Computed values

Calculations on Pd₃PtS₄(121) surface in P4₂/m (terminated by S over S and Pt, from the bulk band edges) with HSE06 yield a surface ionization energy of 6.16 eV.
With r2SCAN+rVV10, we obtain for PaHSeI in R3m an interband ε2 (3 eV) of 4.3 and an interband ε2 (5 eV) of 4.7.
Calculations on Mg₃Pt₂Ag in P4/mmm with r2SCAN yield a resistivity times mean free path along worst axis of 13.5 ×10⁻¹⁶ Ω m².
With r2SCAN+rVV10, we obtain for Rb₂Hg₂Te₂S in C2/m a field gradient Vzz (S) of 19.3 ×10²¹ V/m², a field gradient's asymmetry (S) of 0.06, a quadrupole coupling size (S) of 32.3 MHz and a highest NQR line (S) of 16.2 MHz.
Calculations on the (100) surface of Sr2LaPt in P4/nmm (ending in Sr2LaPt over Sr2LaPt) with r2SCAN yield an outer atoms move out from slab middle (Sr) of 0.00 Å, an outer atoms move out from slab middle (La) of -0.19 Å and an outer atoms move out from slab middle (Pt) of -0.13 Å.
Calculations on MoRh₂Pt in Pmm2 (ε_[010] = +2.25%, uniaxial) with r2SCAN yield a density of states within about 0.2 eV of the Fermi level of 1.051 states/eV per atom, a mean Fermi velocity of 3.702 10⁵ m/s, an energy relative to the unstrained cell of 8.242 meV/atom and a uniaxial stress, positive in tension of 8.005 GPa.
With r2SCAN+rVV10, we obtain for C₁₆H₁₄O₆ in Pba2 a mean electron mass of 6.80 electron masses.
With r2SCAN, we obtain for Nb₄AlC₂As in P6̄m2 an electrons per atom (filled shells, Nb 4d) of 4.1, a band centre from the Fermi level (filled shells, Nb 4d) of -3.42 eV, an electrons per atom (filled shells, Al 3p) of 2.1, a band centre from the Fermi level (filled shells, Al 3p) of -2.87 eV, an electrons per atom (filled shells, C 2p) of 3.1 and a band centre from the Fermi level (filled shells, C 2p) of -4.70 eV.